Computed values

formula & space group & method & result \\
\hline
Na$_{4}$OAt$_{2}$ & I4/mmm, No. 139 & r²SCAN+rVV10 shifted to the HSE06 gap & refractive index in the long-wavelength limit 1.92; clamped-ion dielectric permittivity ε(∞) 3.69; n(589 nm) 2.00; birefringence in the long-wavelength limit 0.003; Δn at 589 nm 0.004; V-number 16 \\
BiBaSe$_{3}$ & C2/m, No. 12 & r²SCAN+rVV10 shifted to the HSE06 gap & refractive index in the long-wavelength limit 3.20; clamped-ion dielectric permittivity ε(∞) 10.3; n(589 nm) 3.40; birefringence in the long-wavelength limit 0.627; Δn at 589 nm 0.357; lowest photon energy with direct absorption coefficient α$_{dir}$ ≥ 1 μm⁻¹ 1.46 eV \\